* VPd6Cu2 (C2/m, no. 12): DFT-PBEsol unit cell volume 246.1 Å³, number of formula units Z 2, volume per atom 13.67 Å³
* LaMg3N3 (P2/c, no. 13): DFT (r2SCAN) unit cell volume (Z = 10) 975.1 Å³
* In4NP2As (Amm2, no. 38): DFT (r2SCAN) unit cell volume (16 atoms) 377.4 Å³
* GeTiO4 (Cmmm, no. 65): DFT-PBE unit cell volume (12 atoms) 123.0 Å³
* K2Ge2Se5 (C2/c): DFT (LDA) unit cell volume 961.8 Å³, number of formula units Z 4, volume per atom 26.72 Å³
* Y2Cu2O5 (I4_1/amd, no. 141): DFT (r2SCAN) unit cell volume (36 atoms) 483.1 Å³
* TaNb5Si2 (P-4m2, no. 115): hybrid DFT (HSE06) unit cell volume (8 atoms) 131.5 Å³
* CsPdI3 (C2/m, no. 12): SevenNet-0 (machine-learned potential) (remark: doubtful: it relaxed to a cell whose proportions differ from the given one's by over 8%) unit cell volume (20 atoms) 984.1 Å³
* C7H6P2 (P2_1, no. 4): HSE06+D3 unit cell volume (Z = 2) 369.1 Å³
* PtS2F2 (C2/m, no. 12): optB88-vdW unit cell volume 190.8 Å³, number of atoms in the cell 10, volume per atom 19.08 Å³
* Hf3TiO8 (P-43m, no. 215): optB88-vdW unit cell volume 129.3 Å³, number of formula units Z 1, volume per atom 10.77 Å³
* layered alpha-LiAlO2: DFT (LDA) unit cell volume (hexagonal axes, Z = 3) 93.34 Å³
* NbW2Cu2Al4 (C2/m, no. 12): SevenNet-l3i5 (machine-learned potential) unit cell volume 267.3 Å³, number of atoms in the cell 18
* AcN (Fm-3m, no. 225): optB88-vdW unit cell volume (8 atoms) 169.2 Å³, volume per atom 21.15 Å³
* CsRbCl8 (Pc): DFT-PBE unit cell volume 681.9 Å³, number of atoms in the cell 20, volume per atom 34.10 Å³
* Ca2LaScCu2Se6 (Pm, no. 6): DFT (r2SCAN) unit cell volume (Z = 1) 290.2 Å³
* CsNb2Se4 (Pmm2, no. 25): DFT (r2SCAN) unit cell volume (14 atoms) 393.8 Å³
* Au2GeSTe2 (P3m1, no. 156): DFT (LDA) unit cell volume (Z = 1) 126.8 Å³
* Y2AsO2 (I4/mmm, no. 139): TM unit cell volume (10 atoms) 179.0 Å³, volume per atom 17.90 Å³
* CoRh4Ir5 (P4/mmm, no. 123): DFT (r2SCAN) unit cell volume 136.9 Å³, number of formula units Z 1, volume per atom 13.69 Å³
* SrBi2Sc2O7 (R32, no. 155): MACE-MPA-0 (machine-learned potential) unit cell volume (hexagonal axes) 707.0 Å³, number of formula units Z 3
* TaNb2Mo3 (P-3m1, no. 164): DFT (r2SCAN) unit cell volume 99.96 Å³, number of formula units Z 1
* Al5P3As2 (C2, no. 5): PET-MAD-S 1.6 (machine-learned potential) unit cell volume (20 atoms) 428.9 Å³
* InGaAlAs3 (P3m1, no. 156): DFT-PBE unit cell volume 153.4 Å³, number of atoms in the cell 6